PbBrCl (lead bromide chloride) in Cmmm
functional: PET-MAD-S 1.6 (machine-learned potential)
unit cell volume (12 atoms): 433.3 Å³
volume per atom: 36.10 Å³

Pd2AgAl in P4/mmm
functional: HSE
unit cell volume: 60.81 Å³
number of formula units Z: 1

CdPSb in C2
functional: r²SCAN
unit cell volume (Z = 4): 322.5 Å³

chalcopyrite MgSb$_2$Sn
functional: HSE
unit cell volume: 554.2 Å³
number of atoms in the cell: 16
volume per atom: 34.64 Å³

B2 MgTl
functional: r²SCAN
unit cell volume: 47.92 Å³
number of atoms in the cell: 2

AuCu$_3$ in Pmmm
functional: EAM (force field)
unit cell volume (Z = 1): 51.34 Å³

Nb$_2$GaC (niobium gallium carbide) in R-3m
functional: WC
unit cell volume (hexagonal axes): 172.3 Å³
number of atoms in the cell: 12

PtCo3 in Pm-3m
functional: EAM (force field)
unit cell volume: 47.44 Å³
number of atoms in the cell: 4